Computed values

Task: estimate the r2SCAN result for cubic sodium antimonide.
Answer: formation energy ΔE$_{cp}$ relative to the most competing phases 23 meV per atom

Q: What does r2SCAN+rVV10 give for ordered MgTe$_{0.25}$Se$_{0.75}$ (P$\bar{6}$m2)?
A: The formation energy ΔE$_{cp}$ relative to the most competing phases is 36 meV per atom.

Task: estimate the r2SCAN+U+rVV10 result for dicalcium ferrite (Pmc2$_{1}$).
Answer: formation energy ΔE$_{cp}$ relative to the most competing phases 17 meV per atom

Task: estimate the r2SCAN result for Co6Fe3Si3O16 (C2).
Answer: formation energy ΔE$_{cp}$ relative to the most competing phases 49 meV per atom

Q: What does r2SCAN+rVV10 give for CdKLiSe$_{2}$ (P3m1)?
A: The formation energy ΔE$_{cp}$ relative to the most competing phases is -18 meV per atom.

Q: What does r2SCAN+rVV10 give for PtInGa (F-43m)?
A: The formation energy ΔE$_{cp}$ relative to the most competing phases is 61 meV per atom and the DOS at E$_{F}$ is 0.36 per eV per atom.

Q: What does r2SCAN+rVV10 give for Hg$_{2}$O$_{4}$U (R$\bar{3}$m)?
A: The formation energy ΔE$_{cp}$ relative to the most competing phases is 8 meV per atom.

Task: estimate the r2SCAN+U result for Ba$_{2}$FeO$_{6}$Te (I4/mmm).
Answer: formation energy ΔE$_{cp}$ relative to the most competing phases 11 meV per atom